Computed values

Compound & Space group & Case & Theory & Theoretical band gap E_g [eV] \\
\hline
Nb-W compound Nb3W & Pm-3n & [001], [110] shear strain component = +3.38% & optB86b-vdW & 0.00 \\
Co-Pt-Cu compound Co3Pt4Cu5 & P3m1 & ε_[11-20] = -1.5%, uniaxial & HSE06 & 0.00 \\
Na4CuTeO6 & C2/c & - & HSE06 & 3.72 \\
magnesium indium nitride (MgIn2N2) & R-3m & - & HSE06 & 1.08 \\
Mg-Hf-Ir compound MgHf2Ir & Fm-3m & - & AM05+SOC & 0.00 \\
lanthanum silicide (La2Si3) & Imm2 & - & optB88-vdW & 0.00 \\
potassium gold sulfide (KAuS3) & C2/c & - & HSE06 & 2.74 \\
MoAu5 & P2/m & +0.8% biaxial strain in the (001) plane & HSE06 & 0.00 \\
MgCu2SnSe4 & I-4 & - & PBEsol & 0.00 \\
C4H6ClLiO6 & P-1 & - & HSE06 & 7.08 \\
Cr2Mn & P-3m1 & (10-10) surface, 10.2 Å film & HISS & 0.00 \\
TaWSe3Te & P3m1 & [0001], [1-100] shear strain component = +3% & HISS & 0.00 \\
lithium tin arsenide (Li5SnAs3) & C2/c & - & r2SCAN & 0.00 \\
TeSeO6 & R-3 & ε_[0001] = +2.4%, uniaxial & TASK & 1.63 \\
Pt4CoNiCu8 & P2/m & - & SOGGA & 0.00 \\
Lu6In5TiO18 & Cm & - & r2SCANh & 0.00 \\